Compound; Space group; Case; Theory; Average isomer shift relative to InSb [mm/s]
AlCa11Sb9; Iba2; 121Sb Mössbauer spectrum; r²SCAN+rVV10; 1.04
KSb; P21/c; 121Sb Mössbauer spectrum; r²SCAN+rVV10; -0.38